Calculated properties

DFT-r2SCAN predicts that La3Ir7Zn2 (R-3m) (remark: metallic, and in good metals electrons carry most of the heat) has a bulk over shear modulus of 2.70, a longitudinal sound speed of 4.35 km/s, a transverse sound speed of 2.17 km/s, a mean sound speed of 2.43 km/s, a Debye temperature of 275 K and a minimum lattice thermal conductivity of 0.70 W/(m K).